First-principles data

## In1 Sc2 Se1 (space group R3m, #160)
r2SCAN results
volume-normalized absorption cross section of a small nanosphere in water (400–700 nm): 22 μm²/μm³
volume-normalized absorption cross section of a small nanosphere in water (700–1350 nm): 6.8 μm²/μm³

## MAX-phase V2GeC
r2SCAN results
volume-normalized absorption cross section of a small nanosphere in water (400–700 nm): 14 μm²/μm³
volume-normalized absorption cross section of a small nanosphere in water (700–1350 nm): 5.4 μm²/μm³

## Au6 Ca1 Pd6 (space group Immm, #71)
r2SCAN results
volume-normalized absorption cross section of a small nanosphere in water (400–700 nm): 21 μm²/μm³
volume-normalized absorption cross section of a small nanosphere in water (700–1350 nm): 5.8 μm²/μm³

## Cu1 Hf3 Pd2 (space group P4/mmm, #123)
r2SCAN results
volume-normalized absorption cross section of a small nanosphere in water (400–700 nm): 30 μm²/μm³
volume-normalized absorption cross section of a small nanosphere in water (700–1350 nm): 4.6 μm²/μm³

## Al1 Pd1 Sr1 (space group Pbcm, #57)
r2SCAN results
volume-normalized absorption cross section of a small nanosphere in water (400–700 nm): 26 μm²/μm³
volume-normalized absorption cross section of a small nanosphere in water (700–1350 nm): 5.4 μm²/μm³

## Au2 Si1 Te4 Zn1 (space group I-42m, #121)
r2SCAN+rVV10 results
volume-normalized absorption cross section of a small nanosphere in water (400–700 nm): 7.8 μm²/μm³
volume-normalized absorption cross section of a small nanosphere in water (700–1350 nm): 3.4 μm²/μm³

## Ga2 Pt2 Rh1 (space group P-3m1, #164)
r2SCAN results
volume-normalized absorption cross section of a small nanosphere in water (400–700 nm): 17 μm²/μm³
volume-normalized absorption cross section of a small nanosphere in water (700–1350 nm): 5.2 μm²/μm³

## Ca1 N1 P1 Rh1 (space group P4/nmm, #129)
r2SCAN results
volume-normalized absorption cross section of a small nanosphere in water (400–700 nm): 9.8 μm²/μm³
volume-normalized absorption cross section of a small nanosphere in water (700–1350 nm): 11 μm²/μm³

## BaPd2Sn5 (space group Immm)
r2SCAN results
volume-normalized absorption cross section of a small nanosphere in water (400–700 nm): 18 μm²/μm³
volume-normalized absorption cross section of a small nanosphere in water (700–1350 nm): 3.7 μm²/μm³

## Mg2 Si2 Sr1 (space group P2_1/m, #11)
r2SCAN results
volume-normalized absorption cross section of a small nanosphere in water (400–700 nm): 8.3 μm²/μm³
volume-normalized absorption cross section of a small nanosphere in water (700–1350 nm): 4.6 μm²/μm³

## Sr3Ta2O7 (space group I4/mmm)
r2SCAN results
volume-normalized absorption cross section of a small nanosphere in water (400–700 nm): 23 μm²/μm³
volume-normalized absorption cross section of a small nanosphere in water (700–1350 nm): 30 μm²/μm³

## LaYMo2C3 (space group Cm)
r2SCAN results
volume-normalized absorption cross section of a small nanosphere in water (400–700 nm): 13 μm²/μm³
volume-normalized absorption cross section of a small nanosphere in water (700–1350 nm): 6.6 μm²/μm³

## Ge2 Ru1 Y1 (space group Immm, #71)
r2SCAN results
volume-normalized absorption cross section of a small nanosphere in water (400–700 nm): 15 μm²/μm³
volume-normalized absorption cross section of a small nanosphere in water (700–1350 nm): 7.1 μm²/μm³

## Bi1 La2 Pd9 (space group P4/mmm, #123)
r2SCAN results
volume-normalized absorption cross section of a small nanosphere in water (400–700 nm): 12 μm²/μm³
volume-normalized absorption cross section of a small nanosphere in water (700–1350 nm): 5.7 μm²/μm³

## Ca2 In1 Pt4 Zn3 (space group P-4m2, #115)
r2SCAN results
volume-normalized absorption cross section of a small nanosphere in water (400–700 nm): 23 μm²/μm³
volume-normalized absorption cross section of a small nanosphere in water (700–1350 nm): 4.4 μm²/μm³

## Hf1 Ir2 Ta1 (space group P4/mmm, #123)
r2SCAN results
volume-normalized absorption cross section of a small nanosphere in water (400–700 nm): 10 μm²/μm³
volume-normalized absorption cross section of a small nanosphere in water (700–1350 nm): 7.7 μm²/μm³